First-principles data

YZrTe2 (space group R-3m) / r2SCAN meta-GGA / chroma C*: 42 / lightness L*: 75 / redness a*: 1 / yellowness b*: 42 / least plasma energy over polarisations: 2.18 eV / ratio of the second-greatest to the greatest of the three principal plasma energies: 0.72